Calculated properties

compound, space group, system, method, E_B referred to the valence-band maximum (VBM) [eV], core-level ΔE_b [eV], initial-state shift [eV], relaxation contribution to the binding energy shift [eV]
high-pressure clinoenstatite (MgSiO3), "C2/c, no. 15", "O 1s core level, reference: IrO2, in space group 136", r²SCAN, 529.40, -0.60, -3.56, 2.96